* K3Ni2SbO6 (space group P63/mcm): hybrid DFT (HSE06) highest vibration at Γ, without the longitudinal shift, in HSE06 633 cm⁻¹, scattering efficiency of the strongest Raman line above 50 cm⁻¹ in HSE06 112.0 10⁻⁹ per cm and steradian, scattering efficiency of all the Raman lines above 50 cm⁻¹, longitudinal ones aside, in HSE06 143.9 10⁻⁹ per cm and steradian, share of the strongest Raman line in the spectrum's area, in HSE06 78 %, frequency of the strongest Raman line in HSE06 629 cm⁻¹
* chalcopyrite InAgS2 (space group I-42d): HSE06+D3 highest vibration at Γ, without the longitudinal shift, in HSE06 346 cm⁻¹, scattering efficiency of the strongest Raman line above 50 cm⁻¹ in HSE06 2391.0 10⁻⁹ per cm and steradian, share of the strongest Raman line in the spectrum's area, in HSE06 67 %, scattering efficiency of all the Raman lines above 50 cm⁻¹, longitudinal ones aside, in HSE06 3586.1 10⁻⁹ per cm and steradian, frequency of the strongest Raman line in HSE06 291 cm⁻¹